Computed values

PET-OMAD-S (machine-learned potential) run on Zn4Te3O (space group P-43m) finished: unit cell volume (8 atoms) = 184.2 Å³
GFN1-xTB (tight binding) run on rock-salt TiN (space group Fm-3m) finished: volume of the conventional unit cell = 73.50 Å³, number of formula units Z = 4
DFT (r2SCAN) run on barium aluminum nitride Ba3AlN3 (space group P-1) finished: cell volume = 282.5 Å³, number of atoms in the cell = 14
hybrid DFT (HSE06) run on calcium gadolinium indium sulfide CaGd2InS (space group P4/mmm) (remark: not the ground state) finished: unit cell volume (5 atoms) = 145.2 Å³
BEEF-vdW run on Zn2SeTe (space group Pmm2) finished: cell volume = 324.5 Å³, number of formula units Z = 3
DFT (r2SCAN) run on AlBaBO4 (space group P6_3) finished: unit-cell volume = 177.9 Å³, number of formula units Z = 2
rev-vdW-DF2 run on BN (space group Fmm2) finished: unit-cell volume (Z = 4) = 72.11 Å³
DFT (r2SCAN) run on iron germanide Fe2Ge3 (space group P-4c2) finished: unit cell volume (20 atoms) = 267.4 Å³
r2SCAN+U run on magnesioferrite (Fe2MgO4) finished: volume of the unit cell (56 atoms) = 607.0 Å³
MACE-MPA-0 (machine-learned potential) run on Pb2Ge5Si5 (space group Pm) finished: volume of the conventional unit cell = 297.1 Å³, number of atoms in the cell = 12
DFT (r2SCAN) run on Cu4P3O12 (space group C2/c) finished: unit cell volume = 850.4 Å³, number of formula units Z = 4
DFT (PBEsol) run on CO2 (space group P6222) finished: unit-cell volume (9 atoms) = 72.50 Å³
DFT (r2SCAN) run on Sr-La-Y-Fe compound SrLaY2Fe (space group P4/mmm) finished: unit cell volume = 170.7 Å³, number of formula units Z = 1, volume per atom = 34.14 Å³
DFT (PBEsol) run on Pt3Ti3Ge2Si (space group I-4m2) finished: cell volume = 307.0 Å³, number of formula units Z = 2
DFT (PBE) run on tin platinum sulfide Sn3PtS8 (space group R-3m) finished: volume of the unit cell (hexagonal axes) = 854.8 Å³, number of atoms in the cell = 36
DFT (r2SCAN) run on cesium sodium zinc phosphide CsNaZn2P2 (space group P4mm) finished: unit cell volume = 146.2 Å³, number of formula units Z = 1